First-principles data

According to HSE06, on the structure from r²SCAN+rVV10, ScTaS4 (P2) has an optical dielectric constant ε∞ calculated with HSE06 of 7.78.
According to HSE06, on the structure from r²SCAN, beta-NaGaO2 has an optical dielectric constant ε∞ calculated with HSE06 of 2.76.
According to HSE06, on the structure from r²SCAN, LiBi(CO3)2 (Pmn21) has an optical dielectric constant ε∞ calculated with HSE06 of 3.44.